Computed values

F5 Hf1 Li1 (No. 82) | r²SCAN | ε_inf: 2.06 | frequency of the lowest Γ-point optical mode: 89 cm^-1 | highest Γ-point phonon frequency including LO–TO splitting: 660 cm^-1